According to r²SCAN+rVV10, tetragonal La$_2$Pt$_2$Te (No. 139) has a real permittivity ε′ at 633 nm of 2.9 and an ε$_2$ at 633 nm of 15.
At the r²SCAN level, orthorhombic Al$_2$Ba$_3$ (No. 65) shows a real permittivity ε′ at 633 nm of -2.3 and an ε$_2$ at 633 nm of 11.
At the r²SCAN level, tetragonal GeLaPt$_3$ (No. 99) shows a real permittivity ε′ at 633 nm of -6.6 and an ε$_2$ at 633 nm of 19.
According to r²SCAN, orthorhombic Ag$_7$Ga$_2$Zn$_3$ (No. 69) has a real permittivity ε′ at 633 nm of -22 and an ε$_2$ at 633 nm of 17.
According to r²SCAN, Pd3Ag (Imm2) has a real permittivity ε′ at 633 nm of -8.8 and an ε$_2$ at 633 nm of 17.
According to r²SCAN, tetragonal AlPd$_2$Pt (No. 140) has a real permittivity ε′ at 633 nm of -3.7 and an ε$_2$ at 633 nm of 28.
According to r²SCAN, cubic AuInSn (No. 216) has a real permittivity ε′ at 633 nm of -21 and an ε$_2$ at 633 nm of 39.
At the r²SCAN level, hexagonal C$_2$GeSnZr$_4$ (No. 187) shows a real permittivity ε′ at 633 nm of 3.5 and an ε$_2$ at 633 nm of 18.